r2SCAN predicts that Ti6AgIn5 (Cmmm) has a magnetic moment of 0.00 μB per formula unit.

r²SCAN+rVV10 predicts that AgSc2O2(PO4) (P42/mcm) has a magnetic moment of 0.00 μB per formula unit.

r2SCAN predicts that orthorhombic platinum iridium oxide Pt2IrO6 (Pnnm, No. 58) (remark: the magnetic order is undecided) has a magnetic moment of 1.00 μB per formula unit.

HSE06+D3(BJ) gives monoclinic VSn2S2Se4 (Cm, No. 8) (remark: another spin order may be lower) a magnetic moment of 1.00 μB per formula unit.

r2SCAN predicts that cubic cobalt aluminum germanide Co6AlGe (Fm-3m, No. 225) has a magnetic moment of 9.4 μB per formula unit.

r²SCAN+rVV10 gives triclinic silver niobium chloride AgNbCl6 (P1, No. 1) a magnetic moment of 0.00 μB per formula unit.

BLYP predicts that tetragonal RbMnCl3 (rubidium trichloromanganate) (P4/mbm, No. 127) (remark: not the ground state) has a magnetic moment of 5.0 μB per formula unit.

r2SCAN predicts that MgZr3N4 (I4/mmm) has a magnetic moment of 0.00 μB per formula unit.

r2SCAN gives cubic barium niobium ruthenium oxide Ba2NbRuO6 (Fm-3m, No. 225) a magnetic moment of 1.0 μB per formula unit.

AM05+SOC predicts that ilmenite-type MgMnO3 (remark: not the ground state) has a magnetic moment of 3.00 μB per formula unit.

r²SCAN+rVV10 predicts that Ba4(O2)Br6 (P42/nmc) has a magnetic moment of 0.00 μB per formula unit.

r²SCAN+U+rVV10 gives CaMnScO4 (C2) a magnetic moment of 0.00 μB per formula unit.

r2SCAN predicts that hexagonal K2MgSn intermetallic (P63/mmc, No. 194) has a magnetic moment of 0.00 μB per formula unit.

PBE gives trigonal manganese cadmium zinc oxide MnCd2ZnO4 (P3m1, No. 156) (remark: another spin order may be lower) a magnetic moment of 4.83 μB per formula unit.

r2SCAN predicts that monoclinic scandium zirconium tantalum nitride Sc3Zr3TaN8 (C2/m, No. 12) has a magnetic moment of 0.00 μB per formula unit.

r2SCAN gives orthorhombic Ge3SiO8 (Immm, No. 71) a magnetic moment of 0.00 μB per formula unit.

PBE gives tetragonal rubidium copper iron oxide Rb2CuFeO4 (I-4, No. 82) a magnetic moment of 3.00 μB per formula unit.

r2SCAN gives trigonal cesium palladium sulfide CsPd15S2 (P-3, No. 147) (remark: the magnetic order is undecided) a magnetic moment of 2.60 μB per formula unit.

PBEsol predicts that BaVNiP2 (I-4m2) has a magnetic moment of 0.94 μB per formula unit.

HSE06 gives monoclinic VO (vanadium(II) oxide) (C2/m, No. 12) a magnetic moment of 0.00 μB per formula unit.

HSE06+D3 gives rhombohedral ZnInAsTe (R3m, No. 160) a magnetic moment of 0.00 μB per formula unit.

r2SCAN predicts that Sc2Tc3Si4 (P21/c) has a magnetic moment of 0.00 μB per formula unit.

PBE gives Cs2PbTe2 (Cmc21) a magnetic moment of 0.00 μB per formula unit.

HSE06 gives tetragonal sodium indium fluoride NaInF4 (I41/amd, No. 141) a magnetic moment of 0.00 μB per formula unit.

r2SCAN predicts that La12MgCo6 (Im-3) has a magnetic moment of 0.74 μB per formula unit.

r²SCAN+U gives Mg11Mn2O13 (Immm) a magnetic moment of 0.00 μB per formula unit.

r2SCAN predicts that KNa11Rh6F36 (P1) (remark: the magnetic order is undecided) has a magnetic moment of 2.00 μB per formula unit.

r2SCAN gives tetragonal barium lanthanum nickel oxide BaLaNi2O5 (P4/mmm, No. 123) (remark: another spin order may be lower) a magnetic moment of 3.09 μB per formula unit.

r²SCAN+rVV10 predicts that orthorhombic platinum bismuth antimonide Pt3Bi2Sb (Cmcm, No. 63) has a magnetic moment of 0.00 μB per formula unit.

r²SCAN+rVV10 gives rhombohedral lithium cerium hafnium selenide Li3Ce3HfSe8 (R-3m, No. 166) a magnetic moment of 3.0 μB per formula unit.

r²SCAN+rVV10 gives monoclinic CsAsO2 (caesium metaarsenite) (Cc, No. 9) a magnetic moment of 0.00 μB per formula unit.

r2SCAN predicts that triclinic PbTi2SnW2O12 (P1, No. 1) has a magnetic moment of 0.00 μB per formula unit.